DFT results

We ran r²SCAN on monoclinic Ga2S3 [Cc] and found that its dimensionless Fröhlich hole–LO-phonon coupling strength is 2.0 and its Fröhlich coupling constant α_e is 0.83.
We ran r²SCAN on BaCu2Se2 [Pnma] and found that its dimensionless Fröhlich hole–LO-phonon coupling strength is 1.1 and its Fröhlich coupling constant α_e is 0.66.
We ran r²SCAN on chalcopyrite As2SnZn and found that its dimensionless Fröhlich hole–LO-phonon coupling strength is 0.12 and its Fröhlich coupling constant α_e is 0.035.